{"compound": "NiO8P2V", "space_group": "No. 11", "system": "T/K = 300", "method": "r2SCAN+U", "phonon frequency at 50% of cumulative κ_lat (grain size 100 nm) [1/cm]": 95, "phonon frequency at 90% of cumulative κ_lat (grain size 100 nm) [1/cm]": 207}
{"compound": "Fe3B7O14", "space_group": "Cc", "system": "at 300 K", "method": "r2SCAN+U", "phonon frequency at 50% of cumulative κ_lat (grain size 100 nm) [1/cm]": 98, "phonon frequency at 90% of cumulative κ_lat (grain size 100 nm) [1/cm]": 298}
{"compound": "InAl2N3", "space_group": "Cmc21", "system": "at 300 K", "method": "DFT (r2SCAN)", "phonon frequency at 50% of cumulative κ_lat (grain size 100 nm) [1/cm]": 133, "phonon frequency at 90% of cumulative κ_lat (grain size 100 nm) [1/cm]": 369}
{"compound": "SrY2Si3O10", "space_group": "P-1", "system": "at 600 K", "method": "DFT (r2SCAN)", "phonon frequency at 50% of cumulative κ_lat (grain size 100 nm) [1/cm]": 68, "phonon frequency at 90% of cumulative κ_lat (grain size 100 nm) [1/cm]": 310}
{"compound": "CaClFeO2", "space_group": "No. 12", "system": "T/K = 300", "method": "r2SCAN+U", "phonon frequency at 50% of cumulative κ_lat (grain size 100 nm) [1/cm]": 91, "phonon frequency at 90% of cumulative κ_lat (grain size 100 nm) [1/cm]": 281}
{"compound": "BiGa2InS6", "space_group": "No. 15", "system": "T/K = 300", "method": "DFT (r2SCAN)", "phonon frequency at 50% of cumulative κ_lat (grain size 100 nm) [1/cm]": 34, "phonon frequency at 90% of cumulative κ_lat (grain size 100 nm) [1/cm]": 194}
{"compound": "MgMnF5", "space_group": "P-1", "system": "at 300 K", "method": "r2SCAN+U", "phonon frequency at 50% of cumulative κ_lat (grain size 100 nm) [1/cm]": 85, "phonon frequency at 90% of cumulative κ_lat (grain size 100 nm) [1/cm]": 313}
{"compound": "AlN", "space_group": "No. 160", "system": "T/K = 600", "method": "DFT (r2SCAN)", "phonon frequency at 50% of cumulative κ_lat (grain size 100 nm) [1/cm]": 273, "phonon frequency at 90% of cumulative κ_lat (grain size 100 nm) [1/cm]": 478}